{"formula": "Pb₃BaO₄", "sg": "I4mm, no. 107", "case": "ε = +1.5% along [100], all other strain components zero", "xc": "MN15", "calculated VBM–CBM gap [eV]": 4.21}
{"formula": "La₂GeP", "sg": "Cmcm, no. 63", "xc": "r²SCAN+rVV10", "calculated VBM–CBM gap [eV]": 0.00}
{"formula": "ZnNiF4", "sg": "C2/c", "xc": "HSE", "calculated VBM–CBM gap [eV]": 5.81}
{"formula": "Be₂AcSmO₅", "sg": "C2, no. 5", "xc": "HSE", "remark": "4f levels left out", "calculated VBM–CBM gap [eV]": 5.36}
{"formula": "Ni₆VTi", "sg": "Cmmm, no. 65", "xc": "HISS", "calculated VBM–CBM gap [eV]": 0.00}
{"formula": "C₁₄H₄₀N₆O₁₆", "sg": "P1̄, no. 2", "xc": "HSE", "calculated VBM–CBM gap [eV]": 5.17}
{"formula": "Mo₂YSbO₉", "sg": "C2/c, no. 15", "xc": "HSE", "calculated VBM–CBM gap [eV]": 4.23}
{"formula": "Hf₂₄Si₇PoO₆₄", "sg": "P4̄2m, no. 111", "xc": "HSE", "calculated VBM–CBM gap [eV]": 5.03}
{"formula": "PtAgO₂", "sg": "P2/m, no. 10", "xc": "evGW0", "calculated VBM–CBM gap [eV]": 1.55}
{"formula": "CaBiGa2O6", "sg": "R3", "xc": "HSE", "calculated VBM–CBM gap [eV]": 1.04}
{"formula": "Ga₅Ir₂Ba", "sg": "C2/m, no. 12", "xc": "r²SCAN", "calculated VBM–CBM gap [eV]": 0.00}
{"formula": "MnSO3·3H2O", "sg": "P21/c", "xc": "HSE", "calculated VBM–CBM gap [eV]": 6.22}
{"formula": "Ti₂Ge₂O₇", "sg": "C2/m, no. 12", "xc": "r²SCAN", "remark": "doubtful: it relaxed to a cell whose proportions differ from the given one's by over 8%", "calculated VBM–CBM gap [eV]": 0.41}
{"formula": "LaCa₂LiSe₄", "sg": "P2/m, no. 10", "xc": "r²SCAN+rVV10", "calculated VBM–CBM gap [eV]": 1.72}
{"formula": "YSc3Ag4", "sg": "P4/mmm", "xc": "r²SCAN+rVV10", "calculated VBM–CBM gap [eV]": 0.00}
{"formula": "NpPbBO₆", "sg": "C2, no. 5", "xc": "HSE", "calculated VBM–CBM gap [eV]": 1.99}